Calculated properties

Mn5Si3-type pentatitanium trisilicide by MS2 → spin contribution to the Ti magnetic moment 0.00 μ_B
Ti4Ni2O (Fd-3m) by revPBE → spin contribution to the Ti magnetic moment 0.17 μ_B, spin contribution to the Ni magnetic moment 0.09 μ_B